{"compound": "La2N3Ni", "space_group": "Immm", "method": "DFT-r2SCAN", "total spin moment [μB/formula unit]": 1.0}
{"compound": "GeO2", "space_group": "I41/amd", "method": "DFT-r2SCAN", "total spin moment [μB/formula unit]": 0.00}
{"compound": "spinel nickel germanate", "method": "DFT-r2SCAN", "total spin moment [μB/formula unit]": 0.00}
{"compound": "Nb2GaC MAX phase", "space_group": "P63/mmc", "method": "DFT-PBEsol", "total spin moment [μB/formula unit]": 0.00}
{"compound": "Co2LuSi2", "space_group": "P4/nmm", "method": "DFT-r2SCAN", "total spin moment [μB/formula unit]": 0.00}
{"compound": "Cu3Au-type Ir3Zr", "method": "DFT-r2SCAN", "total spin moment [μB/formula unit]": 0.00}
{"compound": "Pt5SiSn", "space_group": "P4/mmm", "method": "DFT-r2SCAN", "total spin moment [μB/formula unit]": 0.00}
{"compound": "CoGeNa2O4", "space_group": "Pc", "method": "r2SCAN+U", "remark": "the magnetic order is undecided", "total spin moment [μB/formula unit]": 3.00}